DFT results

Crystal; Space group; Case; Theory; Donor ionisation energy E_C − E_D calculated with HSE06 [eV]; Defect acceptor ionization energy E_A − E_V calculated with HSE06 [eV]; Deepest defect level from the nearest band edge (HSE06) [eV]
Ca3SiO; Pnma; interstitial C; the study of a defect in HSE06 (with r2SCAN's lattice and size correction); 0.54; 0.34; 0.27